[r²SCAN] BiSrBa2O6 in R-3, no. 148: net moment = 0.10 μB/atom